Simulation summary

- Ti4IrBi2 (I4/mcm): r2SCAN meta-GGA principal EFG component Vzz at the Ti site 3.20 ×10²¹ V/m², Ti-site field-gradient asymmetry parameter 0.35, Ti quadrupolar coupling magnitude 19.1 MHz, highest nuclear quadrupole resonance frequency of titanium 4.05 MHz, principal EFG component Vzz at the Bi site 23.0 ×10²¹ V/m²